Task: estimate the r2SCAN meta-GGA result for tetragonal Mg<sub>2</sub>RhPd<sub>2</sub>Zn<sub>5</sub> (#127).
Answer: 400–700 nm absorption cross section per volume of a sphere in water in the small-particle limit 18 μm²/μm³ and 700–1350 nm absorption cross section per volume of a sphere in water in the small-particle limit 7.1 μm²/μm³

Q: What does r2SCAN meta-GGA give for Dy2ReC2 (Pnma)?
A: The 400–700 nm absorption cross section per volume of a sphere in water in the small-particle limit is 15 μm²/μm³ and the 700–1350 nm absorption cross section per volume of a sphere in water in the small-particle limit is 6.6 μm²/μm³.

Task: estimate the r2SCAN meta-GGA result for Sr3Cu4Zn2 (C2/m).
Answer: 400–700 nm absorption cross section per volume of a sphere in water in the small-particle limit 33 μm²/μm³ and 700–1350 nm absorption cross section per volume of a sphere in water in the small-particle limit 5.1 μm²/μm³

Q: What does r2SCAN meta-GGA give for tetragonal MnNiIr<sub>6</sub> (#123)?
A: The 400–700 nm absorption cross section per volume of a sphere in water in the small-particle limit is 7.2 μm²/μm³ and the 700–1350 nm absorption cross section per volume of a sphere in water in the small-particle limit is 2.5 μm²/μm³.

Task: estimate the r2SCAN+rVV10 result for trigonal Ca<sub>9</sub>Sb<sub>3</sub>N<sub>2</sub> (#164).
Answer: 400–700 nm absorption cross section per volume of a sphere in water in the small-particle limit 7.6 μm²/μm³ and 700–1350 nm absorption cross section per volume of a sphere in water in the small-particle limit 6.3 μm²/μm³

Q: What does r2SCAN meta-GGA give for CrMn (Pm-3m)?
A: The 400–700 nm absorption cross section per volume of a sphere in water in the small-particle limit is 11 μm²/μm³ and the 700–1350 nm absorption cross section per volume of a sphere in water in the small-particle limit is 10 μm²/μm³.

Q: What does r2SCAN meta-GGA give for hexagonal Y<sub>3</sub>PtGa<sub>5</sub> (#189)?
A: The 400–700 nm absorption cross section per volume of a sphere in water in the small-particle limit is 10 μm²/μm³ and the 700–1350 nm absorption cross section per volume of a sphere in water in the small-particle limit is 3.9 μm²/μm³.

Task: estimate the r2SCAN meta-GGA result for orthorhombic HfRhIrPt (#47).
Answer: 400–700 nm absorption cross section per volume of a sphere in water in the small-particle limit 8.6 μm²/μm³ and 700–1350 nm absorption cross section per volume of a sphere in water in the small-particle limit 4.7 μm²/μm³

Q: What does r2SCAN meta-GGA give for NiSc6S4 (Cmcm)?
A: The 400–700 nm absorption cross section per volume of a sphere in water in the small-particle limit is 29 μm²/μm³ and the 700–1350 nm absorption cross section per volume of a sphere in water in the small-particle limit is 7.1 μm²/μm³.

Task: estimate the r2SCAN meta-GGA result for monoclinic Zr<sub>2</sub>PtGe (#11).
Answer: 400–700 nm absorption cross section per volume of a sphere in water in the small-particle limit 15 μm²/μm³ and 700–1350 nm absorption cross section per volume of a sphere in water in the small-particle limit 6.5 μm²/μm³

Task: estimate the r2SCAN meta-GGA result for orthorhombic HfTiZn<sub>2</sub>In (#38).
Answer: 400–700 nm absorption cross section per volume of a sphere in water in the small-particle limit 16 μm²/μm³ and 700–1350 nm absorption cross section per volume of a sphere in water in the small-particle limit 5.0 μm²/μm³

Q: What does r2SCAN meta-GGA give for tetragonal Zr<sub>5</sub>Si<sub>2</sub>Te (#140)?
A: The 400–700 nm absorption cross section per volume of a sphere in water in the small-particle limit is 15 μm²/μm³ and the 700–1350 nm absorption cross section per volume of a sphere in water in the small-particle limit is 5.6 μm²/μm³.